{"formula": "V₂CO", "sg": "No. 166", "xc": "PBEsol, harmonic", "softest optical mode frequency at q = 0 in GGA-PBEsol (negative if unstable) [cm-1]": 223, "PBEsol maximum zone-center phonon frequency without the nonanalytic term [cm-1]": 787, "PBEsol-calculated frequency of the lowest-lying cell-doubling phonon (negative for an unstable mode) [cm-1]": -48, "largest imaginary phonon frequency from PBEsol (shown as negative, 0 if none) [cm-1]": -48, "maximum phonon frequency (PBEsol) [cm-1]": 801}
{"formula": "La₃ZnSn₂", "sg": "No. 63", "case": "element: Zn", "xc": "PBEsol, harmonic", "softest optical mode frequency at q = 0 in GGA-PBEsol (negative if unstable) [cm-1]": 32, "PBEsol maximum zone-center phonon frequency without the nonanalytic term [cm-1]": 163, "PBEsol-calculated frequency of the lowest-lying cell-doubling phonon (negative for an unstable mode) [cm-1]": 17, "largest imaginary phonon frequency from PBEsol (shown as negative, 0 if none) [cm-1]": 0, "maximum phonon frequency (PBEsol) [cm-1]": 163, "average phonon frequency (PBEsol) [cm-1]": 98}
{"formula": "CrB-type tantalum monoboride", "xc": "PBEsol, harmonic", "softest optical mode frequency at q = 0 in GGA-PBEsol (negative if unstable) [cm-1]": 168, "PBEsol maximum zone-center phonon frequency without the nonanalytic term [cm-1]": 607, "PBEsol-calculated frequency of the lowest-lying cell-doubling phonon (negative for an unstable mode) [cm-1]": 131, "largest imaginary phonon frequency from PBEsol (shown as negative, 0 if none) [cm-1]": 0, "maximum phonon frequency (PBEsol) [cm-1]": 685, "average phonon frequency (PBEsol) [cm-1]": 377}